Calculated properties

r²SCAN predicts that tetragonal Au2ZnO4 [No. 141] has an average Zn vibrational frequency ωav of 183 cm^-1, an average Au vibrational frequency ωav of 155 cm^-1 and an average O vibrational frequency ωav of 463 cm^-1.
r²SCAN+rVV10 gives P-62m Pd2Si(0001) on P63/mmc GaSe(0001) (remark: this method failed a lab check: work of separation) a W_sep of 0.83 J/m².
GW (G0W0@r²SCAN) predicts that löllingite (FeAs2) has a quasi-particle pole strength at the valence band top of 0.68, a spectral weight of the quasiparticle peak at the CBM of 0.68 and a calculated Eg (with SOC) of 0.48 eV. In the lab, it shows a band gap of 0.2 eV (marcasite).
dielectric-dependent PBE0 gives amorphous Mg0.9Ge0.1O1.1 on InGaAs2 (remark: a learned potential made the glass; this method failed its lab check) a calculated insulator band gap of 5.742 eV.
r²SCAN predicts that orthorhombic AlScN2 [No. 26] (remark: signs depend on the cell's orientation) has a Pockels coefficient r23 of -2.04 pm/V, a Pockels coefficient r13 of -2.03 pm/V, a Pockels coefficient r51 of -1.01 pm/V, a Pockels coefficient r42 of -0.80 pm/V and a Pockels coefficient r33 of -0.24 pm/V.
r²SCAN predicts that In4Sn3 [P21/m] has an indium 5s density of states at the Fermi energy per eV per indium atom of 0.075, an indium 5p density of states at the Fermi energy per eV per indium atom of 0.39, a tin 5s density of states at the Fermi energy per eV per tin atom of 0.068 and a tin 5p density of states at the Fermi energy per eV per tin atom of 0.44.
r²SCAN predicts that tantalum on the hafnium site (TaHf) in tetragonal Al4ZnNi2Hf [No. 139] (1-in-4 replacement) has a cell length a of 3.959 Å, a lattice parameter c of 14.31 Å, an average distance from the dopant site to its 12 nearest neighbors of 2.825 Å and a relative variation of the volume per atom of -1.293 %.
r²SCAN gives tetragonal ZrMnN [No. 129] a net magnetization of 0.00 μB/atom.
HSE06 gives tetragonal TiCu2Cs2Se4 [No. 132] a calculated direct gap Eg^dir of 2.68 eV and a calculated Eg (with SOC) of 2.23 eV.
PBEsol+DMFT predicts that tetragonal FeO [No. 139] (with the lattice vectors of FeN) has a calculated Eg of 2.46 eV.
HSE06 gives trigonal Cd3Pt2 [No. 164] an atomic volume of 20.0 Å^3/atom.
r²SCAN gives L12 AuCu3 (110) [No. 221] (terminated by 2 Cu over CuAu) an electron work function of 4.40 eV.